Simulation summary

crystal; space group; method; result
SiP2O7; Pa-3; PBE; "cell volume V 464.0 Å³; number of atoms in the cell 40"
ZnHg3Te4; Amm2; Stillinger-Weber (force field); "cell volume V 516.6 Å³; number of formula units Z 2"
PbBiInS₃; No. 156; r2SCAN+rVV10; cell volume V (Z = 1) 155.5 Å³
ReO3-type tungsten(VI) oxide; -; PBEsol; "cell volume V (Z = 1) 54.61 Å³; volume per atom 13.65 Å³"